DFT results

Lu2RhZn (space group Fm-3m, no. 225) / PBE / unit cell volume 320.6 Å³ / number of atoms in the cell 16
MgCdZn2O4 (space group Cm, no. 8) / MACE-MPA-0 (machine-learned potential) / conventional cell volume 214.5 Å³ / number of formula units Z 2 / volume per atom 13.40 Å³